Simulation summary

Crystal; Space group; Method; Result
trigonal SrAlZn2Si2; P-3m1, trigonal; PBEsol; volume of the conventional unit cell (Z = 1) 111.7 Å³
rhombohedral Sr4CoRe2O12; R-3m, rhombohedral; r²SCAN+U; "volume of the unit cell (hexagonal axes) 713.6 Å³; number of atoms in the cell 57"
rhombohedral BaPb2Ta2O8; R3m, rhombohedral; PBEsol; "unit-cell volume (hexagonal axes) 650.1 Å³; number of atoms in the cell 39; volume per atom 16.67 Å³"
trigonal Mg2Sc2S3Te2; P-3m1, trigonal; HSE06+D3; cell volume (Z = 1) 234.8 Å³
triclinic K3Fe2Cl8; P-1, triclinic; r²SCAN+U+rVV10; "volume of the unit cell 364.0 Å³; number of atoms in the cell 13; volume per atom 28.00 Å³"
tetragonal Rh2InGa; P4/mmm, tetragonal; r2SCAN; "unit cell volume 59.96 Å³; number of atoms in the cell 4"
hexagonal FeRhGe; P-62m, hexagonal; PBEsol; "cell volume V 123.4 Å³; number of atoms in the cell 9"
cubic TiPtAl2; Fm-3m, cubic; r²SCAN+D3(BJ)-ATM; "cell volume 236.4 Å³; number of formula units Z 4"